According to MACE-MPA-0+D3(BJ) (machine-learned potential), Ca$_{2}$PbI$_{6}$ (P$\bar{3}$1m) has a conventional cell volume of 371.0 Å³ and a number of atoms in the cell of 9. According to r2SCAN meta-GGA, K$_{2}$NpTaO$_{6}$ (Fm$\bar{3}$m) has a cell volume of 566.4 Å³, a number of atoms in the cell of 40 and a volume per atom of 14.16 Å³. At the vdW-DF3-opt1 level, Ba6Se4S (C2/m) shows a cell volume V of 827.4 Å³, a number of atoms in the cell of 22 and a volume per atom of 37.61 Å³. According to PET-MAD-S 1.6 (machine-learned potential), Ga4NAs3 (P3m1) has a cell volume of 158.2 Å³ and a number of formula units Z of 1. At the r2SCAN meta-GGA level, LiNi$_{2}$Ge$_{2}$ (P$\bar{3}$m1) shows a unit cell volume of 66.35 Å³ and a number of formula units Z of 1. At the MACE-MPA-0 (machine-learned potential) level, MoC (F$\bar{4}$3m) shows a cell volume (8 atoms) of 101.6 Å³ and a volume per atom of 12.70 Å³. At the r²SCAN+rVV10 level, C$_{5}$As$_{4}$ (R3c) shows a volume of the conventional unit cell (hexagonal axes) of 1196 Å³ and a number of formula units Z of 6. At the r²SCAN+U level, Rb$_{2}$CrBr$_{4}$ (P4/mmm) shows a unit cell volume (Z = 1) of 270.0 Å³ and a volume per atom of 38.57 Å³. At the HSEsol level, Tl$_{2}$Ag$_{7}$Zn$_{16}$Al$_{7}$Te$_{32}$ (Cm) shows a volume of the conventional unit cell (Z = 2) of 3752 Å³. According to r2SCAN meta-GGA, La$_{3}$RhIn$_{3}$Sn$_{2}$ (P$\bar{6}$2m) has a unit cell volume of 241.7 Å³ and a number of formula units Z of 1. At the PET-OMAD-S+D3(BJ) (machine-learned potential) level, ScPS$_{4}$ (P$\bar{1}$) shows a unit-cell volume (12 atoms) of 237.8 Å³ and a volume per atom of 19.81 Å³. According to r²SCAN+rVV10, TaFeSi (Pnma) has a cell volume (Z = 4) of 162.4 Å³. At the PET-MAD-S 1.6 (machine-learned potential) level, CdZnSSe (P3m1) shows a volume of the unit cell of 288.4 Å³, a number of atoms in the cell of 12 and a volume per atom of 24.04 Å³. According to r2SCAN meta-GGA, In$_{3}$N$_{2}$P (Imm2) has a unit cell volume (Z = 2) of 221.6 Å³ and a volume per atom of 18.47 Å³. At the GGA-PBEsol level, Ba$_{2}$STe (P4/mmm) shows a volume of the unit cell of 149.5 Å³ and a number of formula units Z of 1. At the r²SCAN+rVV10 level, KSrPSe4 (P21/m) shows a volume of the unit cell (Z = 2) of 407.8 Å³.